Calculated properties

When RbBiF4 [No. 123] is calculated with r2SCAN, the unit cell volume is 104.9 Å³ and the number of atoms in the cell is 6.

We ran r2SCAN+rVV10 on KAuTe [Pmma] and found that its unit cell volume (Z = 2) is 196.9 Å³.

We ran r2SCAN on BaAlSi [P-6m2] and found that its unit cell volume is 83.55 Å³ and its number of atoms in the cell is 3.

When Sc2PBr [No. 123] is calculated with RPBE, the unit cell volume is 77.80 Å³ and the number of atoms in the cell is 4.

We ran r2SCAN on NbMnCo2 [No. 44] and found that its unit cell volume is 106.2 Å³ and its number of formula units Z is 2.

When Pd3Cu3Sn2 [No. 47] is calculated with PET-OMat-S (machine-learned potential), the unit cell volume is 123.7 Å³ and the number of formula units Z is 1.

We ran r2SCAN+D3(BJ) on C14H8Hg2I4S6 [No. 2] and found that its unit cell volume is 613.9 Å³, its number of atoms in the cell is 34 and its volume per atom is 18.06 Å³.

We ran PBE on K2PbSnICl5 [No. 47] and found that its unit cell volume is 387.3 Å³ and its number of atoms in the cell is 10.

When Ba3Sc2O6 [No. 139] is calculated with PET-MAD-S 1.6 (machine-learned potential), the unit cell volume is 368.7 Å³ and the number of formula units Z is 2.

When Cd4Al3GaAs4S4 [No. 160] is calculated with PBEsol, the unit cell volume (hexagonal axes) is 1130 Å³ and the number of atoms in the cell is 48.

When CuGaS2 [No. 166] is calculated with PET-OMAD-S (machine-learned potential), the unit cell volume (hexagonal axes) is 227.3 Å³ and the number of formula units Z is 3.

When Ge3SSe2 [P-3m1] is calculated with MACE-MPA-0 (machine-learned potential), the unit cell volume (6 atoms) is 131.1 Å³ and the volume per atom is 21.85 Å³.

When Y2(CO3)2(SO4) [No. 15] is calculated with r2SCAN, the unit cell volume (Z = 4) is 716.4 Å³.

When NdCoSi [P4/nmm] is calculated with PBEsol, the unit cell volume is 109.8 Å³ and the number of formula units Z is 2.

We ran PBEsol on LaPt2Si2 [No. 69] and found that its unit cell volume (20 atoms) is 358.3 Å³.

When Ti4WNi3 [P4/mmm] is calculated with EAM (force field) (remark: doubtful: it relaxed to a cell whose proportions differ from the given one's by over 8%), the unit cell volume is 119.1 Å³ and the number of formula units Z is 1.

When L12 TiPd3 is calculated with r2SCAN+rVV10, the unit cell volume is 58.36 Å³ and the number of formula units Z is 1.

We ran PET-OMAD-S (machine-learned potential) on Pb2CN2Cl2 [C2/m] and found that its unit cell volume (Z = 2) is 293.1 Å³ and its volume per atom is 20.94 Å³.

We ran rSCAN on La2NiAg [P4/mmm] and found that its unit cell volume is 98.68 Å³ and its number of formula units Z is 1.

When AuMg3 [No. 194] is calculated with PBE, the unit cell volume (Z = 2) is 155.0 Å³ and the volume per atom is 19.38 Å³.

We ran GFN1-xTB (tight binding) on Al3P2As [No. 44] and found that its unit cell volume is 257.0 Å³ and its number of atoms in the cell is 12.

When GaAl2As3 [No. 156] is calculated with r2SCAN, the unit cell volume (Z = 1) is 137.6 Å³ and the volume per atom is 22.93 Å³.

When Cu7Ag [No. 225] is calculated with rev-vdW-DF2, the unit cell volume is 400.0 Å³, the number of formula units Z is 4 and the volume per atom is 12.50 Å³.

We ran PET-OMat-S (machine-learned potential) on ZrNbBi [No. 139] and found that its unit cell volume (Z = 4) is 274.6 Å³.